{"formula": "Co2InSn2Pb", "sg": "Cmmm", "xc": "r2SCAN", "cell volume V [Å³]": 448.9, "number of atoms in the cell": 24, "volume per atom [Å³]": 18.71}
{"formula": "AsFSrZn", "sg": "P4/nmm", "xc": "PET-OMAD-S (machine-learned potential)", "cell volume V (8 atoms) [Å³]": 149.2}
{"formula": "MoNi2", "sg": "Cmcm", "xc": "r²SCAN+rVV10", "volume of the unit cell [Å³]": 143.1, "number of atoms in the cell": 12, "volume per atom [Å³]": 11.92}
{"formula": "ZnSn2GeO4", "sg": "Cm", "xc": "PBE", "cell volume [Å³]": 273.6, "number of formula units Z": 2}
{"formula": "Ca₅P₈", "sg": "C2/m", "xc": "PBEsol", "unit cell volume [Å³]": 566.3, "number of formula units Z": 2}
{"formula": "HfZrSi2Se8", "sg": "I-4m2", "xc": "PBEsol", "cell volume [Å³]": 581.7, "number of formula units Z": 2, "volume per atom [Å³]": 24.24}
{"formula": "NaScSe2", "sg": "R3m", "xc": "PBEsol", "unit-cell volume (hexagonal axes, 12 atoms) [Å³]": 273.2}
{"formula": "HfSSe", "sg": "P3m1", "xc": "rev-vdW-DF2", "volume of the unit cell [Å³]": 69.46, "number of atoms in the cell": 3}
{"formula": "CSSe₂Tl₂", "sg": "Cc", "xc": "PET-OMat-S (machine-learned potential)", "remark": "doubtful: it relaxed to a cell whose proportions differ from the given one's by over 8%", "cell volume (24 atoms) [Å³]": 729.9}
{"formula": "SnTe₄Zn₃", "sg": "I4̄2m", "xc": "r2SCAN", "unit cell volume [Å³]": 519.0, "number of atoms in the cell": 16, "volume per atom [Å³]": 32.44}
{"formula": "Ga₃InTe₄", "sg": "P3m1", "xc": "SevenNet-l3i5+D3(BJ) (machine-learned potential)", "cell volume V [Å³]": 495.8, "number of formula units Z": 2}
{"formula": "Ni₃PdSi₂", "sg": "P3̄m1", "xc": "PBE", "unit cell volume (Z = 1) [Å³]": 71.42}
{"formula": "SnS₂ (stannic sulfide)", "sg": "Ibam", "xc": "rVV10", "cell volume V [Å³]": 349.9, "number of atoms in the cell": 12}
{"formula": "Ag₂GePbSe₄", "sg": "I222", "xc": "r²SCAN+rVV10", "cell volume (16 atoms) [Å³]": 396.8}
{"formula": "GaGeSSb", "sg": "P3m1", "xc": "PBEsol+D3(BJ)", "remark": "doubtful: it relaxed to a cell whose proportions differ from the given one's by over 8%", "volume of the conventional unit cell [Å³]": 94.65, "number of formula units Z": 1}
{"formula": "LiFeSe2", "sg": "I-42d", "xc": "r2SCAN", "remark": "not the ground state; doubtful: it relaxed to a cell whose proportions differ from the given one's by over 8%", "unit cell volume [Å³]": 378.0, "number of formula units Z": 4}